Compound	Symmetry	Functional	Longitudinal sound velocity vl (polycrystalline) [km s⁻¹]	Aggregate shear-wave velocity VS [km s⁻¹]	θD from elastic constants [K]
PtRh₄Au₄	I4/mmm	GGA-PBEsol	4.286	1.982	268.0